First-principles data

Task: estimate the r2SCAN result for Na2CdSiSe4 in I-4.
Answer: static relative permittivity 8.4

Task: estimate the r2SCAN result for TmPt2Sn in P6_3/mmc.
Answer: T_c (μ* = 0.10, no 4f moments) 0.00 K and T_c (μ* = 0.16, no 4f moments) 0.00 K

Q: What does r2SCAN give for Rb substituting for K in KGaH in C2/m (1 in 24)?
A: The theoretical energy gap between occupied and unoccupied states is 0.000 eV.

Q: What does r2SCAN give for ZrTi3 in Pmm2?
A: The V/N is 18.9 A^3/atom.

Q: What does r2SCAN give for Sr2AgGe2Si in Fmmm?
A: The stiffness matrix element C44 is 31.2 GPa, the stiffness matrix element C55 is 55.2 GPa and the stiffness matrix element C66 is 31.5 GPa.

Task: estimate the r2SCAN result for YZr2Zn2 in Cmcm.
Answer: plasma energy ħω_p 2.48 eV, v_F,rms 2.60 ×10⁵ m/s, electrical resistivity times electron MFP 22.7 ×10⁻¹⁶ Ω m², lowest plasma frequency ω_p 1.71 eV, plasma frequency along the direction where it is highest 2.99 eV and resistivity–mean free path product along the best axis 16.2 ×10⁻¹⁶ Ω m²

Q: What does r2SCAN+SOC give for Sr4Ir2Cd3In in Cm (remark: doubtful: it includes the strain energy of another functional's geometry)?
A: The E_mix (ref. Sr2IrCd2 and Sr2IrIn2, both C2/m) is -4.072 meV/atom.

Task: estimate the r2SCAN+rVV10 result for 1L-phosphorene on an iridium(111) electrode (remark: the sheet didn't stay whole).
Answer: unrelaxed W_sep 3.506 J m⁻², interlayer distance 2.017 Å, work function Φ of the contact 5.607 eV and sheet-induced vacuum level shift -1.265 eV

Task: estimate the Meep, on r2SCAN result for W5Mo4Re3C12 in Amm2 (gap: HSE06, wavelength: 365, period: 100, width: 30, height: 135).
Answer: wire-grid polarisation extinction ratio for 365 nm light 56.9 dB and transmittance of the wire-grid polariser at a wavelength of 365 nm 61 %

Q: What does DD-RSH-CAM give for the point defect Mg_Al in In7AlAs8 in F-43m?
A: The (0/-) acceptor level above the valence band is 0.04 eV and the (0/-) acceptor level below the conduction band is 0.75 eV.

Q: What does SevenNet-0 (machine-learned potential) give for Pd2AlCu in Pmmm (3/3 superlattice)?
A: The V/N is 14.1 A^3/atom.

Q: What does PBEsol give for PbGe2Te3 in Cm ((001) in-plane biaxial strain of +1%) (remark: without LO-TO splitting)?
A: The top zone-centre optical mode is 139 cm-1.

Q: What does r2SCAN give for Rh2TiS4 in C2/m?
A: The stiffness matrix element C44 is 51.3 GPa, the stiffness matrix element C55 is 46.7 GPa, the stiffness matrix element C66 is 76.9 GPa, the stiffness matrix element C15 is -18.8 GPa, the stiffness matrix element C25 is -9.5 GPa and the stiffness matrix element C35 is -8.8 GPa.

Q: What does r2SCAN give for Y6As3P2S in C2/m?
A: The shear modulus G is 61.7 GPa, the E-modulus is 150 GPa, the negative ratio of transverse to axial strain is 0.21, the mass density is 5.02 g/cc, the inverse volume compressibility is 87.4 GPa and the A_U is 0.41.

Q: What does r2SCAN give for TaNi12Sn3 in P4/mmm?
A: The energy width ΔE of the hyperbolic window is 0.00 eV and the mean interband ε″ (800–2500 nm) is 59.

Q: What does r2SCAN give for Fe2Ru2CuGa7(10-1) surface in C2?
A: The surface energy σ is 1.33 J m⁻².

Task: estimate the GLLB-SC result for Mg2SnSiN4 in I-42m.
Answer: theoretical smallest valence-to-conduction band gap at the same k-point 3.346 eV

Task: estimate the r2SCAN+U result for FeAuO2 in P41212.
Answer: maximum atomic magnetic moment μ_max 3.72 μB, saturation magnetic polarisation J_s 0.00 T and energetic preference for ferromagnetism over the lowest-lying alternative ordering -246 meV per magnetic atom

Q: What does r2SCAN give for Sr2Ir4Sn3Sb in P-4m2?
A: The bulk modulus B_0 is 117 GPa.

Task: estimate the r2SCAN result for Mg6Pd2Bi in Immm.
Answer: bare conduction-electron plasma energy E_p 3.99 eV, smallest principal Drude plasma energy ħω_p 3.76 eV, lowest plasmon energy 10.82 eV, plasmonic FOM (−Re ε/Im ε) at 633 nm 0.78, absorptance averaged over the solar spectrum in the opaque limit 28 % and visible light transmittance of a 10 nm film 26 %

Task: estimate the r2SCAN result for Pt5ZnP in P4/mmm (external pressure of 2.5 GPa).
Answer: volumetric strain -1.034 %

Q: What does r2SCAN give for CuNiSe2 in P-1?
A: The mean Li half-cell voltage on discharge to 0.05 V is 1.66 V, the capacity for lithium uptake on discharge to 0.05 V is 430 mAh/g and the volumetric change when discharged against lithium to a 0.05 V cut-off is 92 %.

Q: What does PBEsol give for a free-standing 2D crystal of NiBi2F8?
A: The valence band maximum below the vacuum level is 6.96 eV.

Task: estimate the r2SCAN result for CaSiTeO6(10-12) surface in P6_322.
Answer: valence band maximum below the vacuum level 6.50 eV

Q: What does r2SCAN with HSE06 band edges give for Pt vacancy in MgPdPt2O6 in Cmmm (in equilibrium with the phases into which the crystal would decompose)?
A: The formation energy ΔE_f with the Fermi level at the center of the bandgap is 4.88 eV.

Task: estimate the PBEsol result for Al4GeSb2Se in I-42m (on the lattice of Ga4GeSb2Se).
Answer: theoretical bandgap 0.67 eV

Q: What does HSE06 give for CaHfN2O8 in P-3 (constrained to the SrHfN2O8 lattice)?
A: The theoretical bandgap is 5.67 eV.

Q: What does r2SCAN give for Y5Pd4Ge6 in Immm?
A: The Fermi-level density of states is 0.25 per eV per atom.

Q: What does PET-OMat-S (machine-learned potential) give for ZnZr2N in R3m?
A: The Voigt–Reuss–Hill shear modulus is 57.56 GPa, the Young's modulus E in the Hill approximation is 146.7 GPa, the elastic constant C11 is 213.7 GPa, the elastic constant C12 is 76.82 GPa, the elastic constant C13 is 59.19 GPa and the elastic constant C33 is 168.2 GPa.

Q: What does r2SCAN + spin-orbit coupling give for mobile electrons in Ba3Sc2TeO9 in P6_3mc?
A: The thermoelectric power at 600 K and a carrier density of 1e+18 cm⁻³ is -573 μV K⁻¹, the thermoelectric power at 600 K and a carrier density of 1e+19 cm⁻³ is -375 μV K⁻¹, the thermoelectric power at 600 K and a carrier density of 1e+20 cm⁻³ is -188 μV K⁻¹ and the thermoelectric power at 600 K and a carrier density of 1e+21 cm⁻³ is -55 μV K⁻¹.

Q: What does rVV10 give for Ag2MnGeS4 in I-4 (parallel spins)?
A: The net spin moment is 0.62 μB/atom.

Q: What does N12 give for Ir4In4AlB in C2/m?
A: The ΔE_f is -0.36 eV atom⁻¹.